According to HSEsol, cubic Ru<sub>4</sub>PrP<sub>12</sub> (Im-3) has a unit cell volume of 508.6 Å³ and a number of atoms in the cell of 34. According to r2SCAN, ZrPt2In7 (I4/mmm) has a unit cell volume (20 atoms) of 440.6 Å³. According to r2SCAN, cubic Zn<sub>2</sub>CoTi (Fm-3m) has a unit cell volume (Z = 4) of 208.1 Å³. At the optB86b-vdW level, 4Hc-TaSe<sub>2</sub> (P6<sub>3</sub>mc) shows a unit cell volume (12 atoms) of 262.8 Å³. At the SevenNet-l3i5+D3(BJ) (machine-learned potential) level, cubic NaKSe (F-43m) shows a unit cell volume (12 atoms) of 375.5 Å³. At the HSE06 level, Bi2O3 (Ia-3) shows a unit cell volume of 1363 Å³ and a number of formula units Z of 16. According to PBEsol, tetragonal WTiN (I4<sub>1</sub>md) has a unit cell volume of 140.7 Å³ and a number of atoms in the cell of 12. According to r2SCAN, monoclinic Al<sub>5</sub>PdCu<sub>4</sub>O<sub>10</sub> (C2/m) has a unit cell volume of 400.0 Å³ and a number of formula units Z of 2. According to rev-vdW-DF2, BaCa2Bi3 (Cmmm) has a unit cell volume of 1165 Å³, a number of formula units Z of 4 and a volume per atom of 48.54 Å³. At the PBE+U level, monoclinic VTlOF<sub>3</sub> (P2<sub>1</sub>) shows a unit cell volume (12 atoms) of 192.4 Å³ and a volume per atom of 16.03 Å³. According to SCAN+rVV10, cubic ReNa<sub>3</sub>H<sub>6</sub> (Fm-3m) has a unit cell volume of 450.1 Å³ and a number of atoms in the cell of 40. At the RPBE level, rhombohedral AlCo (R-3m) shows a unit cell volume (hexagonal axes) of 76.10 Å³ and a number of atoms in the cell of 6. At the MACE-MPA-0 (machine-learned potential) level, orthorhombic SnSiSe<sub>4</sub> (Fmm2) shows a unit cell volume of 1626 Å³ and a number of formula units Z of 8. At the r2SCAN level, monoclinic AgZnS<sub>2</sub>O<sub>8</sub> (C2/m) shows a unit cell volume (Z = 2) of 293.8 Å³. According to PBEsol, tetragonal Ni<sub>6</sub>SbTe<sub>2</sub> (I4mm) has a unit cell volume (Z = 2) of 266.2 Å³ and a volume per atom of 14.79 Å³. At the MACE-MPA-0 (machine-learned potential) level, Ni2P (P-62m) shows a unit cell volume (9 atoms) of 99.88 Å³.